DFT results

At the SevenNet-0 (machine-learned potential) level, AsSSc₃Se (Imm2, no. 44) (remark: without LO-TO splitting) shows a highest zone-center phonon of 234 cm⁻¹.

According to r2SCAN, Co₂Te₂Y₇ (Imm2, no. 44) has a sizes of spin moments (with spin-orbit coupling, Co) of 1.38 μB.

According to r2SCAN, LaRuGa5 (P4/mmm) has a bulk modulus of 88 GPa.

According to r2SCAN+rVV10, cubic indium phosphide (100) deposited on cubic silicon(100) has a shortest distance across of 2.24 Å.

According to r2SCAN, MnS₆TiZr₂ (R3, no. 146) has a magnetisation of 0.17 T and a spin polarisation at Fermi level of -96 %.

According to r2SCAN, Au2GeP2 (C2/m) has a colour CIELAB (L*) of 72, a colour CIELAB (a*) of 1, a colour CIELAB (b*) of 0.00 and a colour CIELAB (C*) of 1.

At the SevenNet-0 (machine-learned potential) level, Cd2BiSbO6 (R-3) shows a formation energy of -1.26 eV per atom.

At the r2SCAN level, Ag₅CaPd₆ (Immm, no. 71) shows a colour CIELAB (L*) of 77, a colour CIELAB (a*) of 0.00, a colour CIELAB (b*) of 2 and a colour CIELAB (C*) of 2.

At the r2SCAN level, Ba₃Mg (P4/mmm, no. 123) shows an elastic constant (C11) of 20.1 GPa, an elastic constant (C12) of 5.1 GPa, an elastic constant (C13) of 7.1 GPa, an elastic constant (C33) of 17.3 GPa, an elastic constant (C44) of 8.8 GPa and an elastic constant (C66) of 7.0 GPa.

According to r2SCAN, Ca₃SrZn (Cm, no. 8) has a resistivity times mean free path along worst axis of 59.4 ×10⁻¹⁶ Ω m² and a spin polarisation of current of -24 %.

At the r2SCAN level, Ge₂Pt₃(100) (Cmcm, no. 63) (outermost layer Ge2Pt3, subsurface Ge2Pt3) shows a tensile surface stress averaged over directions of 0.6 N/m.

At the HSE06 level, AlGa₂LiMg₆Te₉ (Cm, no. 8) shows a calculated band gap with spin-orbit coupling of 0.92 eV.